First-principles data

Compound	Space group	Method	Result
RhP	Pnma	DFT (r2SCAN)	density 7.98 g/cm³; cohesive energy 5.10 eV/atom; states at Fermi level 0.408 per eV per atom
Cs2MgVF6	Fm-3m	r2SCAN+U	density 4.98 g/cm³; energy above competing phases 26 meV/atom
WSbAsO6	Pc	DFT (r2SCAN)	density 6.21 g/cm³; energy above competing phases 21 meV/atom; cohesive energy 5.14 eV/atom
TbCrO3	Pnma	DFT (PBE)	density 7.70 g/cm³; energy above competing phases -38 meV/atom
Rb2LiTlF6	Fm-3m	DFT (r2SCAN)	density 5.38 g/cm³; energy above competing phases -1 meV/atom; cohesive energy 3.74 eV/atom
LuPt2Al	Fm-3m	DFT (PBE)	density 14.00 g/cm³; energy above competing phases 118 meV/atom; cohesive energy 5.70 eV/atom; states at Fermi level 0.45 per eV per atom
KPtO2	P2/m	r2SCAN+rVV10	density 7.84 g/cm³; energy above competing phases -5 meV/atom; cohesive energy 4.27 eV/atom
USbSe	P4/nmm	DFT (PBE)	density 9.63 g/cm³; energy above competing phases -61 meV/atom; cohesive energy 4.67 eV/atom; states at Fermi level 1.41 per eV per atom